First-principles data

Calculations on NbMnSb (F-43m) with DFT (r2SCAN) yield a unit cell volume (Z = 4) of 225.0 Å³.
With optB86b-vdW, we obtain for SbTe5 (P2/m) a unit cell volume (6 atoms) of 191.0 Å³.